Compound & Space group & Case & Method & Remark & γ$_{surf}$ [J m-2] \\
\hline
(201)-oriented YNb$_2$O$_5$N surface & Pnma, #62 & - & r2SCAN meta-GGA & - & 1.00 \\
(201)-oriented Rb$_2$TaNiS$_4$ surface & C2/c, #15 & - & r2SCAN+rVV10 & - & 0.29 \\
(11$\bar{2}$0)-oriented Ni$_{10}$ZnP$_3$ surface & P$\bar{3}$m1, #164 & ISPIN = 1 & r2SCAN meta-GGA & - & 1.86 \\
(11$\bar{2}$0)-oriented Mg$_2$Fe$_3$SbO$_9$ surface & P6$_3$/mcm, #193 & - & r2SCAN+U & - & 1.45 \\
(10$\bar{1}$3)-oriented Mn$_4$Co$_4$Ni surface & P$\bar{3}$m1, #164 & - & r2SCAN meta-GGA & - & 1.98 \\
(001)-oriented Sr$_2$Ag$_2$Sn surface & C2/c, #15 & terminated by half a plane of Sn, with Sr beneath & r2SCAN meta-GGA & - & 0.84 \\
(321)-oriented Zr$_2$Ga surface & I4/mcm, #140 & - & r2SCAN meta-GGA & - & 1.94 \\
(110)-oriented Cd$_3$Zn$_5$Br$_{16}$ surface & C2, #5 & - & r2SCAN+rVV10 & - & 0.25 \\
(010)-oriented CeHf$_7$O$_{16}$ surface & P1, #1 & - & r2SCAN meta-GGA & may be polar & 1.46 \\
(131)-oriented LiTi$_2$N$_3$ surface & C2/c, #15 & - & r2SCAN meta-GGA & - & 1.18 \\
(001)-oriented scheelite-type NdAsO$_4$ surface & - & 8.6 Å slab & r2SCAN meta-GGA & - & 0.83 \\
(131)-oriented Nb$_3$SiC surface & Cmcm, #63 & - & r2SCAN meta-GGA & - & 2.39 \\
In8Ge6O20(BO4)(PO4) & P1 & (1-10) surface & r2SCAN meta-GGA & may be polar & 1.06 \\
(100)-oriented Hf$_2$Zn$_2$Ga surface & P4/mbm, #127 & 6.4 Å slab & r2SCAN meta-GGA & - & 1.80 \\
MnCo2As & I-4m2 & (103) surface & r2SCAN meta-GGA & - & 1.03 \\
(010)-oriented Ta$_2$SnO$_6$ surface & C2/m, #12 & 5.8 Å slab & mBEEF & doubtful: it includes the strain energy of another functional's geometry & 0.71 \\